DFT results

Sc-Ni-Bi compound Sc4Ni5Bi4 in P-43m, cubic by DFT (PBE) => unit cell volume 251.0 Å³, number of atoms in the cell 13
Ga2SeS in R3m, rhombohedral by r2SCAN+D3(BJ) => volume of the unit cell (hexagonal axes) 274.7 Å³, number of formula units Z 3
Ba2Mn3AsP3 in Imm2 by DFT (r2SCAN) => volume of the unit cell 815.0 Å³, number of formula units Z 4
In3Al2As2Sb3 in R3m, rhombohedral by DFT (r2SCAN) => cell volume V (hexagonal axes) 902.5 Å³, number of atoms in the cell 30, volume per atom 30.08 Å³
hcp Al in P63/mmc by EAM (force field) => volume of the unit cell (2 atoms) 33.97 Å³, volume per atom 16.98 Å³
Mg5FeNi2O8 (magnesium iron nickel oxide) in P4/mmm, tetragonal by DFT (r2SCAN) (remark: not the ground state) => unit-cell volume (Z = 1) 149.8 Å³
CdNi2O4 in I41/amd by r2SCAN+U => unit-cell volume (Z = 4) 307.4 Å³, volume per atom 10.98 Å³
ScInN2 (scandium indium nitride) in P4/mmm, tetragonal by DFT (r2SCAN) => cell volume V 48.48 Å³, number of formula units Z 1
Al4PSb3 in P-4m2 by PET-MAD-S 1.6 (machine-learned potential) => unit cell volume 216.4 Å³, number of formula units Z 1
CdNiS2 (cadmium nickel sulfide) in Fd-3m, cubic by DFT (r2SCAN) => cell volume V (64 atoms) 1053 Å³, volume per atom 16.46 Å³
Ca2SnSe4 in Cmmm by r2SCAN+rVV10 => volume of the unit cell 394.4 Å³, number of atoms in the cell 14
BaAuLiGe2 (barium gold lithium germanide) in I-4m2, tetragonal by DFT (PBEsol) => conventional cell volume 216.4 Å³, number of atoms in the cell 10